Calculated properties

* orthorhombic Hf$_{3}$GeB (No. 63): DFT-r2SCAN absorption of a small sphere in water (400 to 700 nm) 16 μm²/μm³, absorption of a small sphere in water (700 to 1350 nm) 6.2 μm²/μm³
* hexagonal YIrGe (No. 189): DFT-r2SCAN absorption of a small sphere in water (400 to 700 nm) 16 μm²/μm³, absorption of a small sphere in water (700 to 1350 nm) 4.5 μm²/μm³
* La5IrIn2 (Pbam): DFT-r2SCAN absorption of a small sphere in water (400 to 700 nm) 22 μm²/μm³, absorption of a small sphere in water (700 to 1350 nm) 6.1 μm²/μm³
* monoclinic CuRhSe$_{4}$ (No. 12): DFT-r2SCAN absorption of a small sphere in water (400 to 700 nm) 14 μm²/μm³, absorption of a small sphere in water (700 to 1350 nm) 3.6 μm²/μm³
* orthorhombic ScAlGe (No. 63): DFT-r2SCAN absorption of a small sphere in water (400 to 700 nm) 12 μm²/μm³, absorption of a small sphere in water (700 to 1350 nm) 4.2 μm²/μm³
* tetragonal SrSnSe$_{2}$F (No. 129): DFT-r2SCAN absorption of a small sphere in water (400 to 700 nm) 14 μm²/μm³, absorption of a small sphere in water (700 to 1350 nm) 16 μm²/μm³
* orthorhombic La$_{2}$AgAl$_{5}$ (No. 63): DFT-r2SCAN absorption of a small sphere in water (400 to 700 nm) 12 μm²/μm³, absorption of a small sphere in water (700 to 1350 nm) 4.1 μm²/μm³
* tetragonal ordered W$_{5}$Ge$_{0.5}$Si$_{2.5}$ (No. 97): DFT-r2SCAN absorption of a small sphere in water (400 to 700 nm) 11 μm²/μm³, absorption of a small sphere in water (700 to 1350 nm) 3.8 μm²/μm³
* Cu5Au6Zn (P2/m): DFT-r2SCAN absorption of a small sphere in water (400 to 700 nm) 30 μm²/μm³, absorption of a small sphere in water (700 to 1350 nm) 1.0 μm²/μm³
* tetragonal CoMnN$_{2}$ (No. 122): DFT-r2SCAN absorption of a small sphere in water (400 to 700 nm) 16 μm²/μm³, absorption of a small sphere in water (700 to 1350 nm) 4.9 μm²/μm³
* rhombohedral Zr$_{2}$Zn$_{2}$C (No. 166): DFT-r2SCAN absorption of a small sphere in water (400 to 700 nm) 13 μm²/μm³, absorption of a small sphere in water (700 to 1350 nm) 3.0 μm²/μm³
* tetragonal EuRuGa (No. 129): DFT-r2SCAN absorption of a small sphere in water (400 to 700 nm) 15 μm²/μm³, absorption of a small sphere in water (700 to 1350 nm) 6.3 μm²/μm³